First-principles data

- B₂NSb (space group R3m): TPSS cell volume (hexagonal axes, 12 atoms) 145.9 Å³
- In₄Ti₃ZrSc₄ (space group C2/m): DFT-r2SCAN cell volume 514.7 Å³, number of formula units Z 2
- GaBiO₃ (space group P3₁): DFT-r2SCAN cell volume 189.0 Å³, number of atoms in the cell 15
- La6CoInSi (space group Immm): DFT-r2SCAN cell volume 1104 Å³, number of atoms in the cell 36, volume per atom 30.68 Å³
- Ni₅Fe (space group P4/mmm): EAM (force field) cell volume 66.10 Å³, number of atoms in the cell 6, volume per atom 11.02 Å³
- Rh₃Ir (space group I4/mmm): DFT (LDA) cell volume 107.4 Å³, number of atoms in the cell 8
- Al₃Cu₂Ru (space group P4/mmm): PET-OMat-S (machine-learned potential) cell volume 80.47 Å³, number of formula units Z 1
- TiVFe2 (space group P4/mmm): DFT-PBEsol cell volume 47.99 Å³, number of formula units Z 1